formula	space group	system	method	remark	result
hexagonal Na₂O₃Re	P6₃/mcm	-	hybrid DFT (HSE06)	-	calculated smallest valence-to-conduction band separation at the same k-point 2.91 eV; calculated band gap with SOC 2.83 eV
(110)-oriented orthorhombic Al₃Co₅ surface	Cmmm	CoAl-terminated, with CoAl and 2 Co beneath and, on the other side, CoAl-terminated, with 2 Co beneath	DFT (r2SCAN)	-	mean surface energy γ 2.52 J/m²; mean direction-averaged surface stress (tensile positive) 1.7 N/m
Pr3TiSb5	P63/mcm	(10-10) surface, ending in Pr over Sb	r²SCAN+rVV10	-	surface relaxation Δz of the outer Pr atoms (relative to the slab center, outward positive) -0.30 Å
rhombohedral F₁₂Ga₃K₂Li	R-3m	-	DFT (r2SCAN)	-	Vzz(K) 0.51 ×10²¹ V/m²; ηQ(K) 0.00; K NQCC (absolute value) 0.738 MHz; highest zero-field quadrupole resonance frequency of the K nuclei 0.369 MHz; Vzz(Li) 0.049 ×10²¹ V/m²; ηQ(Li) 0.00
(061)-oriented orthorhombic Ge₅Ni₃Sc₂ surface	Cmc2₁	non-spin-polarized	DFT (r2SCAN)	perhaps lowered by a distortion	γ_surf 1.13 J/m²
tetragonal NSc₂Sn₂Y₂	I4/mmm	-	DFT (r2SCAN)	-	cell volume per atom 22.3 Å³/atom
monoclinic C₁₆H₁₀AuN₆NaS₆	P2₁/c	-	r²SCAN with spin–orbit coupling	-	spin splitting of the valence band 0.00 meV; linear-in-k valence-band spin-splitting parameter 0.00 eV Å; energy separation of the spin-split conduction bands 0.00 meV; spin-splitting parameter α of the conduction band 0.00 eV Å
cubic Cs₂F₆Pd	Fm-3m	p-type carriers	HSE06 with spin–orbit coupling	The holes are so heavy that they may hop rather than move in bands, which the calculation assumes	thermoelectric power at 900 K and a carrier density of 1e+18 cm⁻³ 928 μV K⁻¹; thermoelectric power at 900 K and a carrier density of 1e+19 cm⁻³ 730 μV K⁻¹; thermoelectric power at 900 K and a carrier density of 1e+20 cm⁻³ 532 μV K⁻¹; thermoelectric power at 900 K and a carrier density of 1e+21 cm⁻³ 332 μV K⁻¹
BaPbS2	Pm	on the lattice of BaSnS2	hybrid DFT (HSE06)	-	calculated smallest valence-to-conduction band gap at the same k-point 1.904 eV
BaTa2O3(PO4)2	R-3m	-	DFT (r2SCAN)	-	ΔE(VB1–VB2) 0.00 eV
trigonal F₆HfLi₂	P-31m	Mg atom occupying a Li lattice site (MgLi)	hybrid DFT (HSE06)	further charges may be stable	(+1/0) charge transition level above the VBM 9.29 eV; (+1/0) charge transition level below the CBM 0.61 eV
Li3PO4	Pnma	(100) surface, ending in Li2O2 over PO, from the bulk band edges	hybrid DFT (HSE06)	-	surface ionization potential (IP) 7.40 eV